Calculated properties

## Zn2GeSiN4 (space group I-4), Si on Ge's site, in equilibrium with the phases into which the crystal would decompose
r2SCAN with HSE06 band edges results
defect formation energy ΔH_D,q (q = +2, E_F = E_V): 0.79 eV
defect formation energy ΔH_D,q (q = 0, E_F = E_V): -0.04 eV

## Ni3As (space group I-4, No. 82)
r²SCAN results
D_calc: 8.91 g/cm³
ΔE vs. competing phases: 31 meV per atom
cohesion energy: 4.37 eV per atom
DOS at E_F: 0.51 per eV per atom